Calculated properties

Q: What does r²SCAN with HSE06 band edges give for a Ho-on-Sr substitution in TaGaSr2O6 (I4/m, tetragonal) (remark: further charges may be stable)?
A: The number of unpaired spins in the +1 charge state (4f electrons not counted) is 0.00 and the number of unpaired spins in the 0 charge state (4f electrons not counted) is 1.

Task: estimate the r²SCAN with HSE06 band edges result for a Zr-on-Tb substitution in YTbRb2O4 (P-3m1, trigonal) (remark: further charges may be stable).
Answer: number of unpaired spins in the +1 charge state (4f electrons not counted) 0.00 and number of unpaired spins in the 0 charge state (4f electrons not counted) 1

Task: estimate the r²SCAN+rVV10 with HSE06 band edges result for a Nd-on-Pd substitution in PdSeO3 (C2/m, monoclinic) (remark: further charges may be stable).
Answer: number of unpaired spins in the +1 charge state (4f electrons not counted) 0.00 and number of unpaired spins in the 0 charge state (4f electrons not counted) 1